When AlKO2 (P-3m1) is calculated with HSE06+BSE, the electron–hole binding energy of the lowest direct excitonic state is 0.705 eV, the energy of the first bright exciton is 5.805 eV and the refractive index at 589 nm including excitonic effects is 1.783. In the lab, AlKO2 (cubic, Fd-3m) shows a refractive index of 1.603 (single crystal, at 589 nm).
When MgHfO3 (Cmcm) is calculated with HSE06+BSE, the electron–hole binding energy of the lowest direct excitonic state is 0.594 eV and the refractive index at 589 nm including excitonic effects is 2.107.
We ran HSE06+BSE on POF (P21) and found that its electron–hole binding energy of the lowest direct excitonic state is 1.607 eV, its energy of the first bright exciton is 4.011 eV and its refractive index at 589 nm including excitonic effects is 1.808.
When W2HfO8 (P-3m1) ((0001)-plane biaxial strain: -1%) is calculated with HSE06+BSE, the electron–hole binding energy of the lowest direct excitonic state is 1.324 eV, the energy of the first bright exciton is 3.934 eV and the refractive index at 589 nm including excitonic effects is 2.022.
We ran HSE06+BSE on AlRbSe2O8 (P-3m1) (at p = 12 GPa) and found that its electron–hole binding energy of the lowest direct excitonic state is 1.410 eV and its refractive index at 589 nm including excitonic effects is 1.754.
We ran G0W0+BSE on HfSrO3 (Cmcm) and found that its electron–hole binding energy of the lowest direct excitonic state is 0.541 eV and its refractive index at 589 nm including excitonic effects is 1.998.
We ran G0W0+BSE on GaPOS3 (P1) (+1.2% [001] uniaxial strain) and found that its electron–hole binding energy of the lowest direct excitonic state is 0.621 eV, its energy of the first bright exciton is 4.805 eV and its refractive index at 589 nm including excitonic effects is 2.213.
We ran HSE06+BSE on Sc2B2O4SeS (Cm) (on the lattice of Y2B2O4SeS) and found that its electron–hole binding energy of the lowest direct excitonic state is 0.737 eV and its energy of the first bright exciton is 2.423 eV.
When HfSiO4 (I41/amd) (-1% biaxial strain in the (001) plane) is calculated with HSE06+BSE, the electron–hole binding energy of the lowest direct excitonic state is 0.998 eV, the energy of the first bright exciton is 6.749 eV and the refractive index at 589 nm including excitonic effects is 2.020.
We ran HSE06+BSE on rhombohedral TiBaO3 ((0001)-plane biaxial strain: +1.6%) and found that its electron–hole binding energy of the lowest direct excitonic state is 0.636 eV, its energy of the first bright exciton is 3.911 eV and its refractive index at 589 nm including excitonic effects is 2.359. In the lab, unstrained TiBaO3 (phase not stated) shows a refractive index of 2.4 (single crystal, at 589 nm, described as isotropic).
When Sc2SbAsO6 (R3m) ((10-10)-plane biaxial strain: +1.6%) is calculated with HSE06+BSE, the electron–hole binding energy of the lowest direct excitonic state is 0.634 eV, the energy of the first bright exciton is 4.682 eV and the refractive index at 589 nm including excitonic effects is 2.185.
When YKCs2Br6 (Fm-3m) ((001)-plane biaxial strain: +1.2%) is calculated with evGW0+BSE, the electron–hole binding energy of the lowest direct excitonic state is 1.513 eV, the energy of the first bright exciton is 5.692 eV and the refractive index at 589 nm including excitonic effects is 1.734.
We ran HSE06+BSE on TlCsGeCl5Br (Imm2) and found that its electron–hole binding energy of the lowest direct excitonic state is 1.017 eV.
We ran HSE06+BSE on Na2CaCl4 (Cmmm) and found that its electron–hole binding energy of the lowest direct excitonic state is 1.033 eV, its energy of the first bright exciton is 5.804 eV and its refractive index at 589 nm including excitonic effects is 1.746.
We ran HSE06+BSE on Zr3SiO8 (I-42m) (same cell size and shape as Zr3GeO8) and found that its electron–hole binding energy of the lowest direct excitonic state is 0.739 eV, its energy of the first bright exciton is 5.267 eV and its refractive index at 589 nm including excitonic effects is 2.203.
We ran HSE06+BSE on GaSnKF6 (P312) and found that its electron–hole binding energy of the lowest direct excitonic state is 1.059 eV, its energy of the first bright exciton is 4.197 eV and its refractive index at 589 nm including excitonic effects is 1.770.